Compound, Functional, Remark, Result, observed
cubic AlAs(110)/tetragonal MgGeAs₂(110) junction, r2SCAN+rVV10, -, work of separation 1.73 J/m²; shortest distance across 2.41 Å; interface dipole 0.17 eV, -
I4/mmm SnF4(001) on Pnma GaO2H(100), r2SCAN+rVV10, -, work of separation 0.201 J/m²; shortest distance across 2.27 Å; interface dipole 0.192 eV, -
rhombohedral Ge₄As₂Te₇(0001)/rhombohedral SnSb₂Te₄(0001) junction, r2SCAN+rVV10, -, work of separation 0.389 J/m²; shortest distance across 3.61 Å, -
hexagonal TiB₂(10-12)/tetragonal MgSb₂O₆(001) junction, r2SCAN+rVV10, this method failed a lab check: work of separation, work of separation 4.64 J/m², -
HfO₂(100) (polar orthorhombic hafnia structure)/In(101) interface, r2SCAN+rVV10, this method failed a lab check: a work of adhesion's change between two substrates, work of separation 0.53 J/m²; work of adhesion (at most twice the metal's surface energy) 0.53 J/m²; contact angle 88 degrees, -
cubic NiAl(110)/rhombohedral PdCoO₂(01-12) junction, r2SCAN+rVV10, -, work of separation 2.51 J/m²; shortest distance across 1.81 Å; contact potential -0.16 eV, -
orthorhombic La₃TaO₇(001)/cubic InSb(110) junction, r2SCAN+rVV10, -, work of separation 0.573 J/m²; shortest distance across 2.09 Å; interface dipole -0.156 eV, -
monoclinic ScNbO₄(010)/tetragonal CuInSe₂(101) junction, r2SCAN+rVV10, -, work of separation 0.507 J/m²; shortest distance across 1.96 Å; interface dipole -0.475 eV, -
cubic NbO(100)/cubic NiSi₂(110) junction, r2SCAN+rVV10, -, work of separation 3.22 J/m²; shortest distance across 2.49 Å; contact potential -1.74 eV, -
hexagonal LaZn₅(10-10)/cubic GdSb(100) junction, r2SCAN+rVV10, -, work of separation 1.28 J/m²; shortest distance across 2.85 Å; contact potential -1.01 eV, -
monoclinic CuAl(11-2)/tetragonal CuInS₂(101) junction, r2SCAN+rVV10, this method failed a lab check: work of separation, work of separation 1.40 J/m², -
orthorhombic Pd₂B(110)/monoclinic ZrO₂(11-1) junction, r2SCAN+rVV10, this method failed a lab check: work of separation, work of separation 0.95 J/m², -
cubic CdSe(110)/cubic HfO₂(110) junction, r2SCAN+rVV10, -, work of separation 0.77 J/m²; shortest distance across 2.22 Å; interface dipole 1.49 eV, -
orthorhombic CrSBr(001)/cubic MgAl₂O₄(100) junction, r2SCAN+rVV10, -, work of separation 0.18 J/m²; shortest distance across 3.07 Å; interface dipole -0.21 eV, -
R-3c TeO3(10-11) on P213 RuSi(100), r2SCAN+rVV10, -, work of separation 3.93 J/m²; shortest distance across 1.63 Å; interface dipole 1.18 eV, -
hexagonal Ti₂AlC(0001)/orthorhombic MoO₃(100) junction, r2SCAN+rVV10, this method failed a lab check: work of separation, work of separation 4.98 J/m², -
"cubic SrF₂(111)/cubic InP(111)A junction, fit 3", r2SCAN+rVV10, -, work of separation 0.756 J/m²; shortest distance across 2.30 Å; interface dipole -0.817 eV, -
I4/mmm Sr2TiO4(001) on I-42m Cu2WS4(001), r2SCAN+rVV10, -, work of separation 0.327 J/m²; shortest distance across 3.24 Å; interface dipole -0.191 eV, -
P21/m ZrTe3(001) on Fd-3m PrMg2(100), r2SCAN+rVV10, -, work of separation 1.64 J/m²; shortest distance across 3.08 Å; contact potential 1.81 eV, -
Sn(100) on C(110) (diamond structure), r2SCAN+rVV10, this method failed its lab check, work of separation 2.11 J/m²; work of adhesion (at most twice the metal's surface energy) 1.19 J/m²; contact angle 0 degrees, "Sn on C (graphite): work of adhesion 0.07 J/m² (1273 K, liquid metal, contact angle)"
orthorhombic AlInN₂(110) [wurtzite (10-10)]/tetragonal BaS₃(101) junction, r2SCAN+rVV10, -, work of separation 0.86 J/m²; shortest distance across 1.83 Å; interface dipole 0.92 eV, -
cubic Al(111)/hexagonal LaGa₂(0001) junction, r2SCAN+rVV10, -, work of separation 2.14 J/m²; shortest distance across 3.09 Å; contact potential 0.669 eV, -
Pa-3 PdAs2(111) on P-3m1 La2O2Se(0001), r2SCAN+rVV10, this method failed a lab check: work of separation, work of separation 1.27 J/m², -
"cubic CaO(100)/rhombohedral BaGeF₆(01-12) junction, fit 2", r2SCAN+rVV10, -, work of separation 0.417 J/m²; shortest distance across 2.24 Å; interface dipole -1.02 eV, -
stack of two GePSe monolayers, r2SCAN+rVV10, this method failed a lab check: work of separation, work of separation 0.257 J/m², -
"tetragonal TaO₂(100)/tetragonal Ta₂B(001) junction, fit 3", r2SCAN+rVV10, -, work of separation 2.77 J/m²; shortest distance across 2.02 Å; contact potential -1.12 eV, -
cubic ZnSe(110)/rhombohedral Ba₃V₂O₈(01-12) junction, r2SCAN+rVV10, -, work of separation 0.853 J/m²; shortest distance across 2.02 Å; interface dipole 1.97 eV, -
trigonal TiS₂(0001)/orthorhombic Mg₂PN₃(100) junction, r2SCAN+rVV10, -, work of separation 0.73 J/m²; shortest distance across 2.58 Å; interface dipole 2.30 eV, -
P21/m HfS3(001) on F-43m GaAs(110), r2SCAN+rVV10, -, work of separation 0.256 J/m²; shortest distance across 3.38 Å; interface dipole -0.0211 eV, -
orthorhombic ZrSi₂(021)/rhombohedral Ba₂PCl(0001) junction, r2SCAN+rVV10, this method failed a lab check: work of separation, work of separation 0.48 J/m², -
cubic Ir(111)/cubic Ta(111) junction, r2SCAN+rVV10, -, work of separation 5.45 J/m²; shortest distance across 2.48 Å; contact potential 1.69 eV, -
Sn-terminated Zr₂SnC(0001) (211 MAX type)/Cu₃Au(111) interface, r2SCAN+rVV10, -, work of separation 2.30 J/m²; work of adhesion (at most twice the metal's surface energy) 2.30 J/m²; contact angle 65.5 degrees; spacing 2.34 Å, -